Calculated properties

With r²SCAN, we obtain for rock-salt LiCl (space group Fm-3m) a magnetic moment of 0.00 μB per formula unit. With MS2, we obtain for HfV (space group P-6m2) (remark: another spin order may be lower) a magnetic moment of 1.27 μB per formula unit. Calculations on Ga2AlAsTe3 (space group P1) with r²SCAN yield a net magnetic moment of 0.00 μB/formula unit. Calculations on (CNCl)2(C2Cl6) (space group C2/m) with r²SCAN+D4 yield a net moment of 0.00 μB/formula unit. Calculations on AlP3O9 (space group C2/c) with r²SCAN yield a total spin moment of 0.00 μB/formula unit. Calculations on trippkeite (CuAs2O4) with B3LYP yield a magnetic moment of 1.00 μB per formula unit. With r²SCAN, we obtain for BiI2Cl (space group Imm2) a net magnetisation of 0.00 μB per formula unit. With r²SCAN, we obtain for CaCu3Pt3O8 (space group R3) a magnetic moment of 0.00 μB per formula unit. Calculations on PtVTe3S (space group P3m1) with r²SCAN+D3(BJ) (remark: another spin order may be lower) yield a net magnetisation of 1.67 μB per formula unit. With PBEsol+SOC, we obtain for Mn3SnGe2 (space group P6/mmm) (remark: other calculations of this phase find no net moment) a total magnetic moment per formula unit of 5.90 μB. With LMBJ, we obtain for Rb2MnCl4 (space group I4/mmm) a net magnetisation of 0.00 μB per formula unit. With r²SCAN, we obtain for Ti2Ni2IrPtAl2 (space group P-4m2) a magnetic moment of 0.00 μB per formula unit. Calculations on Cr5SnSe8 (space group Cm) with r²SCAN yield a net magnetic moment of 16.00 μB per formula unit. Calculations on Li7Rh7B4 (space group Cmmm) with r²SCAN yield a magnetic moment of 0.00 μB per formula unit. Calculations on Pt5Ni (space group Cmmm) with GGA-PBEsol yield a net magnetic moment of 1.32 μB/formula unit. Calculations on CrCl2 (space group C2/m) with r²SCAN+U+rVV10 yield a total spin moment of 0.00 μB/formula unit. Calculations on BaAg4Cu3F12 (space group Im-3) with r²SCAN+U yield a magnetic moment of 3.0 μB/formula unit. Calculations on pyrite-type MnTe2 with PBE+D3 (remark: D3 may have made this false; in its own antiferromagnetic order) yield a total spin moment of 0.00 μB per formula unit. With r²SCANh, we obtain for In15IrSi8O40 (space group P2) a net magnetic moment of 0.00 μB per formula unit. With DFT-LDA, we obtain for Sc2Hf5TiN8 (space group P4/mmm) a total spin moment of 0.00 μB per formula unit. Calculations on MgRuO4 (space group P2/c) with r²SCAN yield a magnetic moment of 0.00 μB per formula unit. Calculations on Al2SnGeS6 (space group Fdd2) with r²SCAN+rVV10 yield a net moment of 0.00 μB/formula unit. With GGA-PBE, we obtain for cubic AlF3 a total magnetic moment of 0.00 μB per formula unit. With r²SCAN, we obtain for WMn3B4 (space group Cmc21) a magnetic moment of 7.22 μB per formula unit.